Simulation summary

## Cu₂GeS₃TeZn (space group P1)
HSE06 results
unit cell volume: 333.1 Å³
number of formula units Z: 2
volume per atom: 20.82 Å³

## BiLuO₆Ra₂ (space group Fm3̄m)
PET-MAD-S 1.6 (machine-learned potential) results
unit cell volume: 646.7 Å³
number of formula units Z: 4

## GeO₂SiSr₆ (space group Imm2)
HSE06 results
unit cell volume: 514.7 Å³
number of formula units Z: 2

## GeSi₃TaW (space group Amm2)
HSE06 results
unit cell volume: 171.3 Å³
number of atoms in the cell: 12

## AuBiTe₂ (space group R3m)
PBEsol results
cell volume (hexagonal axes): 387.4 Å³
number of atoms in the cell: 12

## AlZr₃ (space group Pmm2)
EAM (force field) results
unit cell volume (4 atoms): 89.36 Å³
volume per atom: 22.34 Å³

## Ti₂O₃F₂·4H₂O (space group C2/m)
r²SCAN+rVV10 results
cell volume V (38 atoms): 350.4 Å³

## Ca₂CuRh (space group Amm2)
r2SCAN results
unit-cell volume (8 atoms): 182.2 Å³
volume per atom: 22.78 Å³

## Al₂EuO₈Si₂ (space group P3̄c1)
r2SCAN results
unit cell volume (26 atoms): 355.7 Å³

## Bi₂O₅Se (space group Cc)
r²SCAN+rVV10 results
unit cell volume (Z = 4): 458.9 Å³

## BaPd₂Sb₂Zr (space group P3̄m1)
PET-OMAD-S (machine-learned potential) results
unit cell volume (6 atoms): 142.8 Å³

## MgSe₈Ti₄ (space group C2/m)
r2SCAN results
volume of the conventional unit cell (26 atoms): 578.5 Å³

## Al₂Hg₃S₆ (space group R3)
r2SCAN results
unit cell volume (hexagonal axes): 810.1 Å³
number of formula units Z: 3

## Al₂N₅Sc₃ (space group R3̄m)
PBEsol results
unit cell volume (hexagonal axes, 30 atoms): 301.4 Å³
volume per atom: 10.04 Å³

## Br₆InRbZn (space group P312)
PET-OMAD-S (machine-learned potential) results
unit cell volume (9 atoms): 308.1 Å³
volume per atom: 34.23 Å³

## AlSi₁₂C₁₂NH (space group P3̄m1)
r²SCAN+rVV10 results
cell volume (Z = 2): 556.2 Å³
volume per atom: 10.30 Å³

## manganese(II) titanate (space group Imma)
CHGNet 0.3.0 (machine-learned potential) results
remark: not the ground state
unit cell volume: 215.5 Å³
number of formula units Z: 4
volume per atom: 10.77 Å³

## defect chalcopyrite manganese selenogallate
TPSS results
unit cell volume (Z = 2): 355.6 Å³

## UPAs (space group P4/nmm)
PBEsol results
conventional cell volume (6 atoms): 113.1 Å³
volume per atom: 18.86 Å³

## Cs4MnO4 (space group I-4)
r²SCAN+U results
volume of the unit cell (Z = 2): 454.0 Å³

## Al₂MoO₆ (space group P4₂/mnm)
HSE06 results
cell volume V (Z = 2): 171.4 Å³

## MgMn₄O₈ (space group Cm)
r2SCAN results
conventional cell volume: 264.4 Å³
number of atoms in the cell: 26

## PtSe₂Y₂ (space group P3̄m1)
r2SCAN results
unit-cell volume: 144.4 Å³
number of formula units Z: 1

## GaIr₂Y₆ (space group Immm)
r2SCAN results
conventional cell volume: 920.2 Å³
number of atoms in the cell: 36